## tetragonal Hg1 Li1 P1 Pd4 [P4/mmm]
r2SCAN results
real part of the dielectric function at 633 nm: -6.5
ε_2 at 633 nm: 19

## tetragonal B4 Ba1 Rh4 [P4₂/n]
r2SCAN results
real part of the dielectric function at 633 nm: 5.9
ε_2 at 633 nm: 20

## La4SnAs2Te [P2/m]
r2SCAN+rVV10 results
real part of the dielectric function at 633 nm: 7.4
ε_2 at 633 nm: 7.8

## orthorhombic Au1 Ba2 Ge3 [Fmmm]
r2SCAN results
real part of the dielectric function at 633 nm: 4.0
ε_2 at 633 nm: 16

## orthorhombic Mg5 Rh6 Zn1 [Immm]
r2SCAN results
real part of the dielectric function at 633 nm: -4.6
ε_2 at 633 nm: 9.8

## orthorhombic Al4 Co1 Nd1 [Pmma]
r2SCAN results
real part of the dielectric function at 633 nm: 1.8
ε_2 at 633 nm: 24

## tetragonal Ir2 Mn1 Ni1 [I4/mmm]
r2SCAN results
real part of the dielectric function at 633 nm: -15
ε_2 at 633 nm: 30

## monoclinic Pd3 Te4 [C2/m]
r2SCAN results
real part of the dielectric function at 633 nm: -14
ε_2 at 633 nm: 15

## orthorhombic Nb1 P1 Se1 [Immm]
r2SCAN results
real part of the dielectric function at 633 nm: 14
ε_2 at 633 nm: 13

## orthorhombic Al1 La4 Pd3 [Pmm2]
r2SCAN results
real part of the dielectric function at 633 nm: -3.8
ε_2 at 633 nm: 15

## hexagonal In3 Ni1 Pd2 Y3 [P6̄2m]
r2SCAN results
real part of the dielectric function at 633 nm: 3.6
ε_2 at 633 nm: 17

## hexagonal Ag1 Ca3 Mg5 [P6̄2m]
r2SCAN results
real part of the dielectric function at 633 nm: -12
ε_2 at 633 nm: 9.2

## orthorhombic Ir2 Sc1 Sn2 [Pmmn]
r2SCAN results
real part of the dielectric function at 633 nm: 5.0
ε_2 at 633 nm: 18

## cubic triiron aluminide [Fm3̄m]
r2SCAN results
real part of the dielectric function at 633 nm: -2.9
ε_2 at 633 nm: 20

## hexagonal C1 P1 Ti1 V1 [P6̄m2]
r2SCAN results
real part of the dielectric function at 633 nm: 0.55
ε_2 at 633 nm: 23

## orthorhombic Hf1 In3 Ir2 Zr2 [Amm2]
r2SCAN results
real part of the dielectric function at 633 nm: 2.2
ε_2 at 633 nm: 27